* Cr1 Mn1 Se2 (Imm2): MACE-MPA-0 (machine-learned potential) unit cell volume 310.7 Å³, number of formula units Z 4
* O8 Pb1 Si2 Zr1 (Pmmm): PBE unit cell volume 133.6 Å³, number of atoms in the cell 12
* Pb8 S1 Se7 (Pmmm): rev-vdW-DF2 unit cell volume 463.9 Å³, number of formula units Z 1, volume per atom 28.99 Å³
* Cs1 O2 Sc1 (R-3m): PBEsol+U unit cell volume (hexagonal axes, Z = 3) 188.2 Å³, volume per atom 15.68 Å³